DFT results

Calculations on LiSrTa2O6F (Imma) with r2SCAN yield an average QTAIM atomic volume of Li of 4.1 Å3, an average QTAIM atomic volume of Sr of 16.4 Å3, an average QTAIM atomic volume of Ta of 8.9 Å3, an average QTAIM atomic volume of O of 14.5 Å3 and an average QTAIM atomic volume of F of 17.6 Å3.